First-principles data

| crystal | symmetry | case | theory | remark | result |
|---|---|---|---|---|---|
| B2Bi2CaO7 | Pnma, no. 62 | - | r2SCAN+rVV10 shifted to the HSE06 gap | - | refractive index n (λ → ∞) 2.07; ε_∞ 4.27; RI at 589 nm 2.12; long-wavelength refractive-index anisotropy 0.111; 589 nm birefringence 0.125; Abbe number (ν_d) 26 |
| MgNi3O7 | P-1, no. 2 | - | r²SCAN | - | lattice thermal conductivity along the most conductive direction at 300 K (BTE, r2SCAN) 37.45 W/mK |
| Ta28.57O71.43 glass | - | point defect Br_O, site average | HSE | this method missed its lab check; a learned potential made the glass; only 1 of 6 sites gave a value | unrelaxed charge transition level from E_VBM, 0 → -1 in the 0 geometry 4.89 eV; vertical defect level below E_c, charge state 0 to -1 0.16 eV |
| In4Zn | I4/m, no. 87 | - | r²SCAN | - | mean Bader effective charge Q_B of Zn -0.08 e; mean Bader effective charge Q_B of In 0.02 e |
| inverse perovskite OPbYb3 | - | - | r²SCAN | - | opaque-surface solar absorptance α_sol 56 %; daylight transmission at 10 nm thickness 35 %; mean imaginary part of the interband dielectric function from 800 to 2500 nm 18 |
| Au2Br4Zn | I-42m, no. 121 | - | r2SCAN+rVV10 | - | energy above the hull (EAH) 200 meV atom⁻¹; cohesive energy E_c 2.48 eV atom⁻¹; ρ_calc 6.57 g/cc; formation enthalpy with spin-orbit coupling -0.271 eV atom⁻¹ |
| LaTe2 | P4/nmm, no. 129 | - | r2SCAN + spin-orbit coupling | The undoped crystal's own electrons and holes change the coefficient by 10 μV/K or more up to 10²⁰ per cm³ at 300 K, up to 10²¹ at 600 K and up to 10²¹ at 900 K, and the second set's often at heavier doping and lower temperature too. Those values hang on the overlap, and on giving electrons and holes the same relaxation time. r2SCAN can close a real gap | undoped conductivity σ along lattice vector a divided by scattering time τ at 300 K 620 ×10¹⁸ per Ω m s; undoped conductivity σ along lattice vector a divided by scattering time τ at 600 K 610 ×10¹⁸ per Ω m s; undoped conductivity σ along lattice vector a divided by scattering time τ at 900 K 610 ×10¹⁸ per Ω m s |
| MoTi2Zn | P4/mmm, no. 123 | spin-orbit: if heavy | isotropic Eliashberg theory in r2SCAN | - | isotropic Eliashberg T_c 3.1 K |
| Hf8CoAu2 | C2/m | - | r²SCAN | - | average volume per atom 20.2 Å3/atom |
| In2Rb4S5 | P-1, no. 2 | point defect Zn_In (site 2 of 2), 1-in-8 replacement | r²SCAN | - | substitutional energy 1.48 eV |
| Co6Ge5 | C2/m, no. 12 | - | r²SCAN | - | product of resistivity and electron mean free path along the least favourable axis 38.0 ×10⁻¹⁶ Ω m²; transport spin polarisation -5 % |
| AgAlYZn | F-43m, no. 216 | - | r²SCAN | - | ε″ (interband, 3 eV) 14; ε″ (interband, 5 eV) 6.5 |
| Ta2Si on Si(001), with segregated Pd | - | - | r2SCAN with HSE06 band edges | this method failed its lab check | E_c − E_F at the interface 0.57 eV; E_F − E_v at the interface 0.55 eV |
| FrLiPbS2 | C2/m, no. 12 | - | r2SCAN+rVV10 | - | V_zz(Fr) -20.5 ×10²¹ V/m²; η of the EFG at Fr 0.35; V_zz(Li) -0.056 ×10²¹ V/m²; η of the EFG at Li 0.89; absolute value of the nuclear quadrupole coupling constant of lithium 0.054 MHz; highest Li NQR frequency 0.031 MHz |
| U3O8 | Cmmm | - | PBEsol+U | - | position of the strongest infrared absorption line 467 cm-1; IR intensity of the strongest mode 5381 km/mol per formula unit; total IR intensity per unit volume 122.13 km/mol per Å³; fraction of the total IR intensity in the strongest line 26 %; frequency of the highest optical mode at q = 0 neglecting LO–TO splitting 725 cm-1 |
| IrO4Pt | Cmmm, no. 65 | - | HSE | - | maximum absolute local magnetic moment on Ir (atomic-sphere integration) 0.46 μ_B; maximum absolute local magnetic moment on O (atomic-sphere integration) 0.11 μ_B |
| Ni0.5Pd0.5Si | Pnma, no. 62 | random alloy | r²SCAN | - | ⟨d_NN(Ni–Ni)⟩ 2.77 Å; mean first-shell distance R for Ni–Pd pairs 2.79 Å; mean first-shell distance R for Ni–Si pairs 2.39 Å; ⟨d_NN(Pd–Pd)⟩ 2.82 Å; mean first-shell distance R for Pd–Si pairs 2.48 Å |
| P63mc GaN(11-20) on Pmc21 AlGaN2(100) [wurtzite (11-20)], fit 3 | - | - | r2SCAN+rVV10 | - | work of separation W_sep 4.93 J m-2; shortest nearest-neighbour distance across the interface 1.88 Å; potential step due to the interface dipole 0.331 eV |
| CrMn2 | P-3m1, no. 164 | - | r²SCAN | - | product of resistivity and electron mean free path along the least favourable axis 13.4 ×10⁻¹⁶ Ω m² |
| half-Heusler PtSnTh | - | holes | HSE06 + spin-orbit coupling | - | thermopower at 900 K for a doping level of 1e+18 cm⁻³ 383 μV/K; thermopower at 900 K for a doping level of 1e+19 cm⁻³ 511 μV/K; thermopower at 900 K for a doping level of 1e+20 cm⁻³ 323 μV/K; thermopower at 900 K for a doping level of 1e+21 cm⁻³ 142 μV/K |
| Ga2SSeTe2Zn | P1, no. 1 | (100) biaxial strain, ε = +1.6% | GGA-PBEsol | - | lowest optical-branch frequency at the BZ center (negative for an imaginary mode) 63.40 cm-1 |
| Mg2NiRuSb2 | Ibam, no. 72 | - | r²SCAN | - | elastic stiffness C11 166 GPa; elastic stiffness C12 53.3 GPa; elastic stiffness C13 57.3 GPa; elastic stiffness C22 164 GPa; elastic stiffness C23 48.0 GPa; elastic stiffness C33 161 GPa |
| GaHf4Ni | I422, no. 97 | - | r²SCAN | - | ε″ (interband, 0.5 eV) 110; ε″ (interband, 0.75 eV) 73; ε″ (interband, 1 eV) 52; ε″ (interband, 1.25 eV) 35; ε″ (interband, 1.5 eV) 24; ε″ (interband, 2 eV) 13 |
| (110) AuCuHfZn surface | F-43m, no. 216 | film thickness 4.5 Å | PET-OMat-S (machine-learned potential) | - | surface energy per unit area 1.26 J m-2 |